crystal & symmetry & theory & remark & result \\
\hline
Ti$_2$GaSnGe$_2$ & P1 & DFT (PBEsol) & - & conventional cell volume 201.9 Å³; number of atoms in the cell 12 \\
CdTe & - & PET-OMAD-S (machine-learned potential) & - & unit-cell volume (Z = 4) 274.1 Å³ \\
NpIBrF & R3m & r2SCAN+rVV10 & - & unit cell volume (hexagonal axes) 336.4 Å³; number of formula units Z 3 \\
Ni$_3$Sb & I4/mmm & r2SCAN meta-GGA & - & conventional cell volume (Z = 4) 201.4 Å³ \\
NaZnAs & P4/nmm & HSEsol & - & unit-cell volume 119.5 Å³; number of formula units Z 2 \\
SnSi3C4 & R3m & DFT (PBE) & - & unit cell volume (hexagonal axes) 286.4 Å³; number of formula units Z 3 \\
BaCuO$_2$ & Pnma & HSE06 hybrid DFT & - & unit cell volume 259.7 Å³; number of formula units Z 4 \\
ClO$_2$ & P$\bar{1}$ & r2SCAN+D4 & - & unit cell volume (6 atoms) 94.20 Å³; volume per atom 15.70 Å³ \\
NbRh2Zn & I4/mmm & r2SCAN-L & - & cell volume V (Z = 2) 118.4 Å³ \\
Ag$_{18}$AuHg$_3$In$_6$ & C2/m & r2SCAN meta-GGA & - & volume of the unit cell (112 atoms) 2109 Å³; volume per atom 18.83 Å³ \\
K$_2$Al$_2$Sb$_2$O$_7$ & P$\bar{3}$m1 & r2SCAN+rVV10 & - & unit cell volume (13 atoms) 218.1 Å³ \\
SrMnPbBi & I4/mmm & DFT-LDA & not the ground state & unit cell volume (Z = 4) 429.9 Å³; volume per atom 26.87 Å³ \\
Na2B3C3 & P63/mcm & r2SCAN meta-GGA & - & unit cell volume 167.7 Å³; number of atoms in the cell 16; volume per atom 10.48 Å³ \\
Tl3Y(PO4)2 & P-3m1 & r2SCAN meta-GGA & - & unit cell volume (14 atoms) 226.5 Å³; volume per atom 16.18 Å³ \\
Hf$_4$AlC$_3$ & P6$_3$/mmc & r2SCAN meta-GGA & - & cell volume (Z = 2) 233.1 Å³ \\
Ba2Co3IrCu2 & Pm & SevenNet-l3i5 (machine-learned potential) & - & volume of the conventional unit cell 164.2 Å³; number of formula units Z 1 \\
TaRu$_5$ & P4/mmm & PET-MAD-S 1.6 (machine-learned potential) & - & volume of the unit cell (Z = 1) 85.79 Å³ \\
HfTaCN & R3m & r2SCAN meta-GGA & - & volume of the conventional unit cell (hexagonal axes, Z = 3) 137.2 Å³; volume per atom 11.43 Å³ \\
IrGaS & Pmn21 & r2SCAN meta-GGA & - & volume of the unit cell 97.94 Å³; number of atoms in the cell 6 \\
pyrite-type PdS2 & Pa-3 & r2SCAN meta-GGA & - & unit cell volume 208.0 Å³; number of formula units Z 4 \\
Sc$_6$MoO$_{12}$ & R$\bar{3}$ & r2SCAN meta-GGA & - & volume of the conventional unit cell (hexagonal axes) 643.5 Å³; number of atoms in the cell 57; volume per atom 11.29 Å³ \\
Rb2Al2O(PO4)2 & P-1 & r2SCAN meta-GGA & - & conventional cell volume (15 atoms) 232.1 Å³ \\
CSe$_2$ & R$\bar{3}$c & r2SCAN+rVV10 & - & unit cell volume (hexagonal axes) 2083 Å³; number of formula units Z 24 \\
Al$_3$InNPAs$_2$ & Amm2 & DFT (PBEsol) & - & volume of the unit cell (Z = 2) 312.5 Å³ \\